First-principles data

- LaHBr2 (space group P63/mmc): r²SCAN+D3(BJ) cell volume V 203.2 Å³, number of atoms in the cell 8
- Ba3LaHf2Zr2O12 (space group R-3): r²SCAN unit cell volume (hexagonal axes, 120 atoms) 1741 Å³
- Eu3In2P4 (space group Pnnm): HSE cell volume V (18 atoms) 470.3 Å³
- Ba3Cu2Ga (space group P21/m): r²SCAN unit cell volume 425.9 Å³, number of formula units Z 2